Simulation summary

Y(BH4)3 [Fm-3c], interstitial Y, in equilibrium with the phases into which the crystal would decompose by r²SCAN with HSE06 band edges (remark: further charges may be stable) => formation energy with Fermi level in mid gap 1.63 eV
Cd2ZnO3 [Imm2, orthorhombic], Zn vacancy, at the chemical potential limit most favorable to the defect by r²SCAN with HSE06 band edges (remark: further charges may be stable) => formation energy with Fermi level in mid gap 4.27 eV
hexagonal Ga2S3, S self-interstitial, at the chemical potential limit most favorable to the defect by r²SCAN with HSE06 band edges => formation energy with Fermi level in mid gap 1.73 eV
SrCuScSe2S [Cmcm], Co on Sc's site, in the growth that favours it most by r²SCAN with HSE06 band edges => formation energy with Fermi level in mid gap 0.87 eV
K2TeO3 [P-3, trigonal], K-site Ba, Wyckoff position 1a at (0, 0, 0), chemical potentials most favourable to the defect by r²SCAN with HSE06 band edges (remark: further charges may be stable) => formation energy with Fermi level in mid gap 0.08 eV
MgCd4S5 [R3m, rhombohedral], Mg vacancy, at the chemical potential limit most favorable to the defect by r²SCAN+rVV10 with HSE06 band edges (remark: further charges may be stable) => formation energy with Fermi level in mid gap 2.12 eV
Ba4O3 [P-43m, cubic], Ba vacancy, at the chemical potential limit most favorable to the defect by r²SCAN+rVV10 with HSE06 band edges (remark: further charges may be stable) => formation energy with Fermi level in mid gap 2.16 eV
Cu2CdGeTe2S2 [C2], F on Te's site, in the growth that favours it most by r²SCAN with HSE06 band edges (remark: further charges may be stable) => formation energy with Fermi level in mid gap 1.21 eV
Mg6SeS5 [C2/m, monoclinic], Mg self-interstitial, at the chemical potential limit most favorable to the defect by r²SCAN with HSE06 band edges (remark: further charges may be stable) => formation energy with Fermi level in mid gap 1.78 eV
W3Se4S2 [P-6m2, hexagonal], Se-site N, at (0, 0, 0.4), Wyckoff 2g, synthesis conditions most conducive to this defect by r²SCAN+rVV10 with HSE06 band edges (remark: further charges may be stable; The perfect crystal gains by a distortion that a defect or a carrier set off in another calculation, so it is probably unstable at 0 K, and these numbers are for the undistorted form) => formation energy with Fermi level in mid gap 1.32 eV
MgGa2Se2S2 [R-3m, rhombohedral], S-site N, at the chemical potential limit most favorable to the defect by r²SCAN+rVV10 with HSE06 band edges (remark: further charges may be stable) => formation energy with Fermi level in mid gap 2.26 eV
SrBi2Nb2O9 [Cmc21], Sr vacancy, in the growth that favours it most by r²SCAN with HSE06 band edges (remark: further charges may be stable) => formation energy with Fermi level in mid gap 1.35 eV
monoclinic InSe, Se-site P, at the chemical potential limit most favorable to the defect by r²SCAN+rVV10 with HSE06 band edges => formation energy with Fermi level in mid gap 0.92 eV
NaErS2 [R-3m, rhombohedral], Na self-interstitial, at the chemical potential limit most favorable to the defect by r²SCAN with HSE06 band edges => formation energy with Fermi level in mid gap 0.11 eV
Ba2LaAg5S6 [C2/m], Y on Ba's site, in the growth that favours it most by r²SCAN with HSE06 band edges => formation energy with Fermi level in mid gap 1.43 eV
MgGeTe2 [R-3m, rhombohedral], H in an interstitial position, at the chemical potential limit most favorable to the defect by r²SCAN+rVV10 with HSE06 band edges => formation energy with Fermi level in mid gap 1.83 eV